Calculated properties

C8H14ClNO (space group P21) was studied in r2SCAN+rVV10 shifted to the HSE06 gap, where its lowest photon energy with direct absorption coefficient α_dir ≥ 1 μm⁻¹ equals 5.06 eV, its calculated absorption onset energy minus bandgap equals 0.00 eV, its lowest photon energy with direct absorption coefficient α_dir ≥ 10 μm⁻¹ equals 5.12 eV, its direct-transition absorption coefficient α(589 nm) equals 0.00 per μm and its maximum theoretical PV efficiency for a 0.5-micrometer-thick absorber (direct absorption only) equals 0.0 %.